Simulation summary

We ran DFT (r2SCAN) on orthorhombic Ni$_{5}$Pd$_{6}$Cu (No. 71) and found that its electrons per atom (filled shells, Ni 3d) is 8.7, its band centre from the Fermi level (filled shells, Ni 3d) is -1.94 eV, its electrons per atom (filled shells, Pd 4d) is 9.3, its band centre from the Fermi level (filled shells, Pd 4d) is -3.20 eV, its electrons per atom (filled shells, Cu 3d) is 9.8 and its band centre from the Fermi level (filled shells, Cu 3d) is -2.36 eV.
When Sn4Te2SeS (P2/m) is calculated with r²SCAN+rVV10, the states at the Fermi level is 0.004 per eV per atom.
When Y6Ag5Zn (Cmmm) is calculated with DFT (r2SCAN), the states at the Fermi level per eV per atom of its element (Y 4d) is 0.73, the states at the Fermi level per eV per atom of its element (Ag 4d) is 0.049 and the states at the Fermi level per eV per atom of its element (Zn 3d) is 0.010.
We ran hybrid DFT (HSE06) on Na2Tl3GaBr6 (C2/m) and found that its calculated least direct gap is 2.69 eV, its calculated band gap with spin-orbit coupling is 2.51 eV and its calculated least direct gap with spin-orbit coupling is 2.56 eV.
When rhombohedral K$_{6}$HgF$_{8}$ (No. 148) is calculated with r²SCAN shifted to the HSE06 gap, the refractive index at long wavelengths is 1.46, the electronic permittivity is 2.13, the refractive index at 589 nm is 1.47, the birefringence at long wavelengths is 0.003, the birefringence at 589 nm is 0.003 and the Abbe number is 65.
When orthorhombic ScZr$_{2}$Ir (No. 71) is calculated with DFT (r2SCAN), the states at the Fermi level per eV per atom of its element (Sc 3d) is 0.52, the states at the Fermi level per eV per atom of its element (Zr 4d) is 0.83 and the states at the Fermi level per eV per atom of its element (Ir 5d) is 0.34.
When substitutional Y on the Th site (Y$_{Th}$) in monoclinic K$_{2}$ThSeS$_{2}$ (No. 12) is calculated with r²SCAN+rVV10 with HSE06 band edges, the unpaired electrons (charge +1) is 0.00, the unpaired electrons (charge 0) is 1 and the unpaired electrons (charge -1) is 0.00.
We ran hybrid DFT (HSE06) on trigonal Cs$_{2}$NdHoO$_{4}$ (No. 164) (remark: 4f levels left out) and found that its calculated band gap is 4.18 eV.
We ran MACE-MPA-0 (machine-learned potential) on rhombohedral Sc$_{3}$VHf$_{3}$N$_{8}$ (No. 166) and found that its shear modulus (Hill average) is 145.7 GPa, its Young's modulus (Hill average) is 355.8 GPa, its elastic constant C11 is 429.3 GPa, its elastic constant C12 is 120.8 GPa, its elastic constant C13 is 110.1 GPa and its elastic constant C33 is 378.4 GPa.
When rhombohedral Ba$_{6}$W$_{2}$ON$_{6}$ (No. 148) is calculated with DFT (r2SCAN), the distance to the next valence band is 0.05 eV.
When tetragonal Hf$_{2}$ZnGe$_{2}$As$_{2}$ (No. 115) (spin-orbit: if heavy) is calculated with the bands' velocities (r²SCAN, with PBEsol's spin-orbit correction), the plasma energy in r2SCAN is 3.25 eV.
We ran DFT (r2SCAN) on Co4SbAs3 (Pm) and found that its elastic constant (C44) is 53.6 GPa, its elastic constant (C55) is 79.3 GPa, its elastic constant (C66) is 99.8 GPa, its elastic constant (C15) is 0.3 GPa, its elastic constant (C25) is -4.5 GPa and its elastic constant (C35) is -2.2 GPa.
We ran r²SCAN+rVV10 on orthorhombic TlTeF$_{5}$ (No. 62) and found that its vibrational free energy (50 K) is 41 meV/atom, its vibrational free energy (100 K) is 35 meV/atom, its vibrational free energy (200 K) is 14 meV/atom, its vibrational free energy (298 K) is -16 meV/atom, its vibrational free energy (600 K) is -149 meV/atom and its vibrational free energy (1000 K) is -384 meV/atom.
When tetragonal Ni$_{5}$Cu$_{4}$ (No. 139) is calculated with DFT (r2SCAN), the states at the Fermi level is 0.95 per eV per atom.
We ran DFT (r2SCAN) on tetragonal Hf$_{2}$PdH$_{2}$ (No. 139) and found that its interband ε2 (0.5 eV) is 42, its interband ε2 (0.75 eV) is 31, its interband ε2 (1 eV) is 22, its interband ε2 (1.25 eV) is 19, its interband ε2 (1.5 eV) is 11 and its interband ε2 (2 eV) is 9.0.
When substitutional Gd on the Cs site (Gd$_{Cs}$) in monoclinic Cs$_{3}$Al$_{2}$Sb$_{3}$ (No. 11) (site multiplicity 2, Wyckoff letter e, coordinates 0.96 0.25 0.6) is calculated with r²SCAN+rVV10 with HSE06 band edges, the zero phonon line (electron capture at charge +2) is 0.75 eV, the relaxation energy (electron capture at charge +2) is 0.21 eV, the mean phonon energy (electron capture at charge +2) is 16 meV and the emission peak if radiative (electron capture at charge +2) is 0.55 eV.